Computed values

When ZrH2 [R-3m] is calculated with r2SCAN meta-GGA, the net magnetic moment is 0.00 μB per formula unit.
When cubic Mn2CuGa [No. 216] is calculated with DFT-LDA, the net magnetic moment is 0.26 μB per formula unit.
We ran r2SCAN meta-GGA on CaPt2Zn4 [P42/mnm] and found that its net magnetic moment is 0.00 μB per formula unit.
When tetragonal TlNp2O6 [No. 129] is calculated with r2SCAN meta-GGA, the net magnetic moment is 0.00 μB per formula unit.